DFT results

With r2SCAN meta-GGA, we obtain for hexagonal V4Al23 (P63/mmc) an elastic stiffness constant C11 of 208 GPa, an elastic stiffness constant C12 of 54.0 GPa, an elastic stiffness constant C13 of 58.9 GPa, an elastic stiffness constant C33 of 213 GPa and an elastic stiffness constant C44 of 53.9 GPa.
With r2SCAN with HSE06 band edges, we obtain for the a-Al2O3–Re3W interface (remark: a learned potential made the glass; doubtful) a p-type Schottky barrier height of 4.22 eV.
With r2SCAN meta-GGA, we obtain for tetragonal TaRu5CoAl5 (I-4m2) a mass per unit volume of 9.081 g cm⁻³, a mean nearest-neighbour (NN) spacing of 2.575 angstrom, a length of lattice vector a of 4.240 angstrom, a c of 17.91 angstrom and an avg. NN distance at the Ta site (8 neighbors) of 2.633 angstrom.
Calculations on monoclinic BiMn3(BO3)4 (C2) with r2SCAN+U yield a modulus of rigidity (G) of 58.4 GPa, a Young's modulus of 155 GPa, a lateral contraction ratio ν of 0.33, a mass per unit volume of 4.93 g cm⁻³, a K of 133 GPa and a universal anisotropy index A^U of 1.1.
Calculations on RbNaCeCl6 (P-31c) with r2SCAN+rVV10 shifted to the HSE06 gap yield a static index of refraction (electronic only) of 1.69, an electronic dielectric constant of 2.86, a n at 589 nm of 1.75, a static electronic birefringence of 0.009, a birefringence Δn at 589 nm of 0.012 and a reciprocal dispersive power of 14.
With r2SCAN meta-GGA, we obtain for monoclinic Mg5InAl (C2/c) a D(EF) of 0.35 per eV per atom.
With HSE06 hybrid DFT, we obtain for Br substituting for Se in Cd2SnSe4 (I-42m) (1 in 20) a substitutional energy of 0.37 eV.
With r2SCAN meta-GGA, we obtain for FeZn13 (C2/m) a real part of the dielectric constant at a wavelength of 633 nm of -5.0 and an imaginary permittivity ε″ at 633 nm of 44.